According to r2SCAN meta-GGA, Li₄P₂S₆ (P3̄m1, trigonal) has a vibrational entropy (50 K) of 16 J/(mol K), a vibrational entropy (100 K) of 71 J/(mol K), a vibrational entropy (200 K) of 192 J/(mol K), a vibrational entropy (298 K) of 287 J/(mol K), a vibrational entropy (600 K) of 479 J/(mol K) and a vibrational entropy (1000 K) of 628 J/(mol K).